Calculated properties

compound & space group & method & remark & result \\
\hline
Nd2Ru2Al2B & I4/mmm & r2SCAN meta-GGA & 4f moments left out & M_tot 1.1 μB per formula unit \\
Co₃Fe₄Pd & #65 & DFT-LDA & another spin order may be lower & net magnetic moment per f.u. 16.84 Bohr magnetons \\
Cu₅Ni₆Ru & #71 & DFT (PBEsol) & another spin order may be lower & total magnetic moment per formula unit 2.54 μB \\
CdCoInNi & #216 & HISS & not the ground state & magnetic moment 1.81 μB/formula unit \\
Au₅Ba₄Cs & #63 & DFT (PBE) & - & M_tot 0.00 μB per formula unit \\
Pd₅Te₃ & #150 & r2SCAN+rVV10 & - & net moment 0.00 μB/formula unit \\
Co₃La₃Sn & #176 & r2SCAN meta-GGA & - & magnetic moment 0.00 μB per formula unit \\
BiTbTe₃ & #166 & r2SCAN+rVV10 & 4f moments left out & total spin moment 0.00 μB per formula unit \\
B₈S₁₅ & #8 & r2SCAN meta-GGA & - & net moment 0.00 μB/formula unit \\
Br₄Cu₂Fe & #121 & HSE06 hybrid DFT & - & total magnetic moment 0.00 μB per formula unit \\
Co₄Cu₅Ni₄Ru & #6 & DFT (PBEsol) & another spin order may be lower & net magnetic moment per f.u. 8.22 Bohr magnetons \\
ScOF (scandium oxyfluoride) & #123 & r2SCAN+rVV10 & - & total spin moment 0.00 μB/formula unit \\
FN₃Na₂ & #15 & r2SCAN meta-GGA & - & magnetic moment 0.00 μB per formula unit \\
BaFeO2F & P4/mmm & r2SCAN meta-GGA & - & total magnetic moment 0.00 μB/formula unit \\
MnO₉P₂Sr₂ & #11 & r2SCAN meta-GGA & another spin order may be lower & net magnetic moment per f.u. 3.00 Bohr magnetons \\
MoNiSi & F-43m & DFT (PBE) & another spin order may be lower & net magnetic moment 1.58 μB per formula unit \\